DFT results

MgZrPtPd(110) slab (F-43m, #216), 13.7 Å film by DFT-HSE06 (remark: doubtful: it includes the strain energy of another functional's geometry) -> γ_surf 1.41 J m⁻²
Li3N (Pm-3m, #221), +3% uniaxial strain along [001] by DFT-r2SCAN -> energy difference ΔE with respect to the unstrained lattice 3.551 meV/atom, uniaxial stress (tension positive) 3.360 GPa